Computed values

We ran rev-vdW-DF2 on a nanosheet of α-TiCl3 (2L) and found that its cleavage energy is 0.2 J/m2.
We ran PET-OMat-S+D3(BJ) (machine-learned potential) on a nanosheet of Bi4AsTe4Cl [No. 12] (2L) and found that its cleavage energy is 0.4 J/m2.
We ran PBE+D3(BJ) on a nanosheet of AsP [No. 5] (1-layer slab) and found that its cleavage energy is 0.6 J/m2.
When a nanosheet of Bi2Te3 [No. 166] (2L) is calculated with MACE-MPA-0+D3(BJ) (machine-learned potential), the cleavage energy is 0.5 J/m2.
When a nanosheet of ZnCl2 [No. 166] (1-layer slab) is calculated with rev-vdW-DF2, the cleavage energy is 0.2 J/m2.
We ran PET-MAD-S 1.6+D3(BJ) (machine-learned potential) on a sheet of GaTe [R3m] (3 layers) and found that its cleavage energy is 0.3 J/m2.
When a nanosheet of TiSnSe4 [No. 10] (2L) is calculated with GGA-PBE (remark: doubtful: it includes the strain energy of another functional's geometry), the cleavage energy is 0.0 J/m2.
When a nanosheet of ZrSnS4 [No. 10] (3L) is calculated with PBE+D3(BJ), the cleavage energy is 0.4 J/m2.